{"formula": "MnGeSe₄", "sg": "P2/m", "case": "at 300 K", "xc": "r2SCAN+rVV10", "size of cubic forces relative to harmonic forces in per cent for classical thermal motion": 21, "percentage of the inverse lifetime of heat-carrying phonons due to four-phonon collisions": 6, "coherence contribution to lattice thermal conductivity in percent": 1}
{"formula": "C₁₀H₁₀N₄", "sg": "P-1", "xc": "hybrid DFT (HSE06)", "calculated band gap [eV]": 3.67}
{"formula": "AlMnZnS₄", "sg": "Imma", "case": "at 300 K", "xc": "DFT (r2SCAN)", "remark": "metallic, and in good metals electrons carry most of the heat; the lattice part leaves out scattering by electrons, so may be too high", "lattice contribution to the thermal conductivity parallel to a [W m-1 K-1]": 7.3, "lattice contribution to the b-axis thermal conductivity [W m-1 K-1]": 7.6, "lattice thermal conductivity κl in the c direction [W m-1 K-1]": 8.1}
{"formula": "Ni₄MgCe", "sg": "F-43m", "xc": "DFT (r2SCAN)", "remark": "metallic, and in good metals electrons carry most of the heat", "K/μ": 2.33, "longitudinal sound velocity [km s⁻¹]": 5.25, "shear sound velocity [km s⁻¹]": 2.75, "Debye-averaged speed of sound [km s⁻¹]": 3.07, "Debye temperature [K]": 379, "minimum phonon thermal conductivity [W m-1 K-1]": 1.0}